First-principles data

| formula | symmetry | functional | remark | result |
|---|---|---|---|---|
| LuTl3 | Pm-3m | SevenNet-l3i5 (machine-learned potential) | - | unit-cell volume (Z = 1) 107.9 Å³; volume per atom 26.97 Å³ |
| InAl3P4 | P3m1, #156 | PBEsol | - | unit cell volume (8 atoms) 172.9 Å³ |
| Tl3AgO2F4 | P2_1/m, #11 | r2SCAN+rVV10 | - | cell volume V 304.0 Å³; number of formula units Z 2 |
| Au2SiSb | R-3m, #166 | PBEsol | - | volume of the unit cell (hexagonal axes) 236.4 Å³; number of formula units Z 3; volume per atom 19.70 Å³ |
| Bi-V | - | CHGNet 0.3.0 (machine-learned potential) | - | volume of the unit cell (2 atoms) 64.51 Å³ |
| SO2 | Aea2, #41 | SCAN+rVV10 | - | conventional cell volume (12 atoms) 196.2 Å³; volume per atom 16.35 Å³ |
| Co2Si | Fm-3m, #225 | LDA | - | volume of the conventional unit cell 138.3 Å³; number of formula units Z 4 |
| W3Si2 | P4/mbm, #127 | r²SCAN | - | cell volume (Z = 2) 142.7 Å³ |
| Ca2MgO3 | Immm, #71 | MACE-MPA-0 (machine-learned potential) | - | unit-cell volume (12 atoms) 152.5 Å³ |
| Pb2Se3S | Fmm2, #42 | r²SCAN | - | volume of the conventional unit cell 634.4 Å³; number of formula units Z 4; volume per atom 26.43 Å³ |
| MnP-type PtGe | - | r²SCAN | - | conventional cell volume (Z = 4) 131.4 Å³; volume per atom 16.42 Å³ |
| Sr2CuSi2O7 | P-421m | r2SCAN+D4 | - | volume of the unit cell 330.5 Å³; number of formula units Z 2; volume per atom 13.77 Å³ |
| Nd2Tb4O8(O2) | C2/c | r²SCAN | - | conventional cell volume 1980 Å³; number of atoms in the cell 128 |
| wurtzite ZnSe | - | PBE | - | volume of the conventional unit cell (Z = 2) 94.10 Å³; volume per atom 23.52 Å³ |
| SrInAlTe2Se2 | Pnc2 | PBEsol | - | conventional cell volume (Z = 2) 431.4 Å³; volume per atom 30.82 Å³ |
| MgAuSn | P6_3mc, #186 | PBEsol | - | cell volume (6 atoms) 131.7 Å³ |
| Co8B3C | P422, #89 | MS0 | doubtful | unit cell volume 102.5 Å³; number of formula units Z 1 |
| ZrRuAl3 | Pm-3m, #221 | r²SCAN | - | unit cell volume 244.8 Å³; number of formula units Z 3; volume per atom 16.32 Å³ |
| rock-salt ZrN | - | PET-OMat-S (machine-learned potential) | - | cell volume 97.07 Å³; number of formula units Z 4; volume per atom 12.13 Å³ |
| ZrRu3Si2 | P6/mmm, #191 | AM05 | - | conventional cell volume 89.93 Å³; number of atoms in the cell 6 |
| LaCoO3 | Imma, #74 | r²SCAN | - | conventional cell volume (Z = 4) 220.2 Å³; volume per atom 11.01 Å³ |
| Ta3NbV2N6 | P-6 | SCAN+rVV10 | - | unit cell volume 127.0 Å³; number of formula units Z 1; volume per atom 10.59 Å³ |
| AlB2P2As | P3m1, #156 | PBEsol | - | unit-cell volume (6 atoms) 90.26 Å³ |
| TiCuAl2 | P4/mmm | EAM (force field) | doubtful: it relaxed to a cell whose proportions differ from the given one's by over 8% | unit cell volume 63.25 Å³; number of atoms in the cell 4; volume per atom 15.81 Å³ |